We ran DFT (r2SCAN) on CaRuIn4 in Pmma and found that its interband ε2 (3 eV) is 16 and its interband ε2 (5 eV) is 7.6.
When Pd5PtBi2 in Pbam is calculated with DFT (r2SCAN), the interband ε2 (3 eV) is 13 and the interband ε2 (5 eV) is 8.2.